DFT results

* C20H20N4 (P-1): r²SCAN+rVV10 shifted to the HSE06 gap direct absorption onset at α = 1 μm⁻¹ 3.82 eV, theoretical E_onset − E_g 0.04 eV, direct absorption onset at α = 10 μm⁻¹ 5.26 eV, α_dir(589 nm) 0.00 per μm, ideal PCE at 0.5 μm absorber thickness (direct transitions only) 0.2 %
* C2H8Cl2CuN4 (C2/c): r²SCAN+rVV10 shifted to the HSE06 gap direct absorption onset at α = 1 μm⁻¹ 3.08 eV, theoretical E_onset − E_g 0.01 eV, direct absorption onset at α = 10 μm⁻¹ 3.08 eV, α_dir(589 nm) 0.00 per μm, ideal PCE at 0.5 μm absorber thickness (direct transitions only) 2.7 %
* rhombohedral TlIn2GaCl6 (R3): r²SCAN+rVV10 shifted to the HSE06 gap direct absorption onset at α = 1 μm⁻¹ 3.26 eV, theoretical E_onset − E_g 0.25 eV, direct absorption onset at α = 10 μm⁻¹ 3.27 eV, α_dir(589 nm) 0.00 per μm, ideal PCE at 0.5 μm absorber thickness (direct transitions only) 2.3 %
* Co2PoO3Cl2 (P21/m): r²SCAN+U+rVV10 shifted to the HSE06 gap direct absorption onset at α = 1 μm⁻¹ 4.11 eV, theoretical E_onset − E_g 0.13 eV, direct absorption onset at α = 10 μm⁻¹ 4.63 eV, α_dir(589 nm) 0.00 per μm, ideal PCE at 0.5 μm absorber thickness (direct transitions only) 0.0 %
* monoclinic Ca2CrF6 (P21/c): r²SCAN+U shifted to the HSE06 gap direct absorption onset at α = 1 μm⁻¹ 5.86 eV, theoretical E_onset − E_g 1.87 eV, direct absorption onset at α = 10 μm⁻¹ 9.35 eV, α_dir(589 nm) 0.00 per μm, ideal PCE at 0.5 μm absorber thickness (direct transitions only) 0.0 %
* monoclinic AgCuF3 (P21/c): r²SCAN shifted to the HSE06 gap direct absorption onset at α = 1 μm⁻¹ 3.33 eV, theoretical E_onset − E_g 0.02 eV, direct absorption onset at α = 10 μm⁻¹ 3.45 eV, α_dir(589 nm) 0.00 per μm, ideal PCE at 0.5 μm absorber thickness (direct transitions only) 2.1 %
* triclinic KAgSn2Br6 (P1): r²SCAN+rVV10 shifted to the HSE06 gap direct absorption onset at α = 1 μm⁻¹ 3.18 eV, theoretical E_onset − E_g 0.00 eV, direct absorption onset at α = 10 μm⁻¹ 3.54 eV, α_dir(589 nm) 0.00 per μm, ideal PCE at 0.5 μm absorber thickness (direct transitions only) 2.9 %
* KLaMgBr6 (P-31c): r²SCAN+rVV10 shifted to the HSE06 gap direct absorption onset at α = 1 μm⁻¹ 5.46 eV, theoretical E_onset − E_g 0.04 eV, direct absorption onset at α = 10 μm⁻¹ 5.80 eV, α_dir(589 nm) 0.00 per μm, ideal PCE at 0.5 μm absorber thickness (direct transitions only) 0.0 %
* tetragonal RbLaSi(CN2)4 (I-4): r²SCAN shifted to the HSE06 gap direct absorption onset at α = 1 μm⁻¹ 5.71 eV, theoretical E_onset − E_g 0.08 eV, direct absorption onset at α = 10 μm⁻¹ 5.76 eV, α_dir(589 nm) 0.00 per μm, ideal PCE at 0.5 μm absorber thickness (direct transitions only) 0.0 %
* 9R-zinc(II) sulfide (R3m): r²SCAN shifted to the HSE06 gap direct absorption onset at α = 1 μm⁻¹ 3.46 eV, theoretical E_onset − E_g 0.04 eV, direct absorption onset at α = 10 μm⁻¹ 4.71 eV, α_dir(589 nm) 0.00 per μm, ideal PCE at 0.5 μm absorber thickness (direct transitions only) 1.4 %
* Na3LiTc2O6 (C2/m): r²SCAN shifted to the HSE06 gap direct absorption onset at α = 1 μm⁻¹ 3.60 eV, theoretical E_onset − E_g 0.09 eV, direct absorption onset at α = 10 μm⁻¹ 3.66 eV, α_dir(589 nm) 0.00 per μm, ideal PCE at 0.5 μm absorber thickness (direct transitions only) 0.9 %
* monoclinic C10H13Cl3CoN4 (Cc): r²SCAN+rVV10 shifted to the HSE06 gap direct absorption onset at α = 1 μm⁻¹ 3.81 eV, theoretical E_onset − E_g 0.08 eV, direct absorption onset at α = 10 μm⁻¹ 4.99 eV, α_dir(589 nm) 0.00 per μm, ideal PCE at 0.5 μm absorber thickness (direct transitions only) 0.2 %
* monoclinic Pb2GeF8 (C2/m): r²SCAN shifted to the HSE06 gap direct absorption onset at α = 1 μm⁻¹ 6.26 eV, theoretical E_onset − E_g 0.23 eV, direct absorption onset at α = 10 μm⁻¹ 6.40 eV, α_dir(589 nm) 0.00 per μm, ideal PCE at 0.5 μm absorber thickness (direct transitions only) 0.0 %
* orthorhombic K2Mn3(SO4)3(OH)2·2H2O (Cmc21): r²SCAN+U shifted to the HSE06 gap direct absorption onset at α = 1 μm⁻¹ 6.24 eV, theoretical E_onset − E_g 1.15 eV, direct absorption onset at α = 10 μm⁻¹ 8.05 eV, α_dir(589 nm) 0.00 per μm, ideal PCE at 0.5 μm absorber thickness (direct transitions only) 0.0 %
* monoclinic Tl2AgF8 (C2/m): r²SCAN shifted to the HSE06 gap direct absorption onset at α = 1 μm⁻¹ 2.85 eV, theoretical E_onset − E_g 0.29 eV, direct absorption onset at α = 10 μm⁻¹ 2.94 eV, α_dir(589 nm) 0.00 per μm, ideal PCE at 0.5 μm absorber thickness (direct transitions only) 5.3 %
* monoclinic NaNiZr2F11 (C2/m): r²SCAN+U shifted to the HSE06 gap direct absorption onset at α = 1 μm⁻¹ 6.99 eV, theoretical E_onset − E_g 0.43 eV, direct absorption onset at α = 10 μm⁻¹ 8.15 eV, α_dir(589 nm) 0.00 per μm, ideal PCE at 0.5 μm absorber thickness (direct transitions only) 0.0 %
* triclinic KSm(SO4)2 (P-1): r²SCAN shifted to the HSE06 gap (remark: 4f levels left out) direct absorption onset at α = 1 μm⁻¹ 7.68 eV, theoretical E_onset − E_g 0.18 eV, direct absorption onset at α = 10 μm⁻¹ 7.81 eV, α_dir(589 nm) 0.00 per μm, ideal PCE at 0.5 μm absorber thickness (direct transitions only) 0.0 %
* tetragonal BaFeBr4 (I4122): r²SCAN+U+rVV10 shifted to the HSE06 gap direct absorption onset at α = 1 μm⁻¹ 3.88 eV, theoretical E_onset − E_g 0.34 eV, direct absorption onset at α = 10 μm⁻¹ 4.81 eV, α_dir(589 nm) 0.00 per μm, ideal PCE at 0.5 μm absorber thickness (direct transitions only) 0.2 %
* SrCr2(SeO3)4 (P2/m): r²SCAN+U shifted to the HSE06 gap direct absorption onset at α = 1 μm⁻¹ 4.77 eV, theoretical E_onset − E_g 0.07 eV, direct absorption onset at α = 10 μm⁻¹ 5.70 eV, α_dir(589 nm) 0.00 per μm, ideal PCE at 0.5 μm absorber thickness (direct transitions only) 0.0 %
* monoclinic HgNpGe2O8 (C2/m): r²SCAN shifted to the HSE06 gap direct absorption onset at α = 1 μm⁻¹ 3.16 eV, theoretical E_onset − E_g 0.17 eV, direct absorption onset at α = 10 μm⁻¹ 3.95 eV, α_dir(589 nm) 0.00 per μm, ideal PCE at 0.5 μm absorber thickness (direct transitions only) 3.1 %
* monoclinic TlGeCl2F (P21/m): r²SCAN+rVV10 shifted to the HSE06 gap direct absorption onset at α = 1 μm⁻¹ 4.03 eV, theoretical E_onset − E_g 0.01 eV, direct absorption onset at α = 10 μm⁻¹ 4.68 eV, α_dir(589 nm) 0.00 per μm, ideal PCE at 0.5 μm absorber thickness (direct transitions only) 0.0 %
* orthorhombic Pb3O(BO3)F (Pbcm): r²SCAN+rVV10 shifted to the HSE06 gap direct absorption onset at α = 1 μm⁻¹ 3.62 eV, theoretical E_onset − E_g 0.47 eV, direct absorption onset at α = 10 μm⁻¹ 4.34 eV, α_dir(589 nm) 0.00 per μm, ideal PCE at 0.5 μm absorber thickness (direct transitions only) 0.9 %
* La6WO12 (R-3): r²SCAN shifted to the HSE06 gap direct absorption onset at α = 1 μm⁻¹ 4.65 eV, theoretical E_onset − E_g 0.06 eV, direct absorption onset at α = 10 μm⁻¹ 4.94 eV, α_dir(589 nm) 0.00 per μm, ideal PCE at 0.5 μm absorber thickness (direct transitions only) 0.0 %
* triclinic C12H12BIN8Pb (P-1): r²SCAN shifted to the HSE06 gap+SOC direct absorption onset at α = 1 μm⁻¹ 4.10 eV, theoretical E_onset − E_g 0.05 eV, direct absorption onset at α = 10 μm⁻¹ 4.32 eV, α_dir(589 nm) 0.00 per μm, ideal PCE at 0.5 μm absorber thickness (direct transitions only) 0.0 %